{"compound": "AlAs", "lab value": "bulk modulus 77 GPa (zincblende)", "method": "r²SCAN+rVV10", "bulk modulus B [GPa]": 77}
{"compound": "Ti5Si2C3", "space_group": "R-3m", "method": "r²SCAN", "bulk modulus B [GPa]": 185}
{"compound": "Mg4Rh2PdAg", "space_group": "R-3m", "method": "r²SCAN", "bulk modulus B [GPa]": 108}
{"compound": "Sr4Zr3Ti3O16", "space_group": "C2", "method": "r²SCAN", "bulk modulus B [GPa]": 158}
{"compound": "Ga5P3Sb2", "space_group": "No. 44", "method": "PET-OMAD-S (machine-learned potential)", "bulk modulus B [GPa]": 64}
{"compound": "Tm8CAs6", "space_group": "No. 225", "method": "r²SCAN", "bulk modulus B [GPa]": 83}
{"compound": "CdY3N", "space_group": "No. 221", "method": "r²SCAN", "bulk modulus B [GPa]": 86}
{"compound": "Y8GeTe4Se3", "space_group": "R-3m", "method": "r²SCAN+rVV10", "bulk modulus B [GPa]": 73}
{"compound": "TiAu2Zn", "space_group": "No. 123", "method": "r²SCAN", "bulk modulus B [GPa]": 142}
{"compound": "InGaBAlSb4", "space_group": "No. 6", "method": "PET-OMAD-S (machine-learned potential)", "bulk modulus B [GPa]": 54}
{"compound": "NdFe4Al8", "space_group": "No. 139", "method": "r²SCAN", "bulk modulus B [GPa]": 109}
{"compound": "Ba3FeSn2O9", "space_group": "No. 164", "method": "r²SCAN+U", "bulk modulus B [GPa]": 149}
{"compound": "YNi2Zn", "space_group": "No. 51", "method": "r²SCAN", "bulk modulus B [GPa]": 100}
{"compound": "phosphosiderite (FePO4·2H2O)", "method": "r²SCAN+U", "bulk modulus B [GPa]": 67}
{"compound": "TiAl", "space_group": "P-6m2", "lab value": "TiAl (γ, P4/mmm): bulk modulus 110 GPa (298 K)", "method": "GGA-PBEsol", "bulk modulus B [GPa]": 112}
{"compound": "CaYPdZn", "space_group": "No. 38", "method": "r²SCAN", "bulk modulus B [GPa]": 57}